DFT results

According to hybrid DFT (HSE06), PbNb$_{2}$O$_{6}$ (lead metaniobate) (space group C2/c, #15) has a calculated band gap of 3.98 eV. According to DFT (r2SCAN), CrNi$_{6}$Ir (space group I4/mmm, #139) has an interband ε2 (0.5 eV) of 131, an interband ε2 (0.75 eV) of 79, an interband ε2 (1 eV) of 55, an interband ε2 (1.25 eV) of 50, an interband ε2 (1.5 eV) of 39 and an interband ε2 (2 eV) of 30. According to hybrid DFT (HSE06), MnCo$_{4}$Te$_{6}$ (space group R-3, #148) (-3% (0001) biaxial strain) (remark: not the ground state; doubtful) has a volume of 20.9 Å³/atom. According to DFT (r2SCAN), the (101) Sr$_{2}$MgN$_{2}$ surface (space group Ibam, #72) (Sr termination above N) has a surface energy of 0.94 J/m2.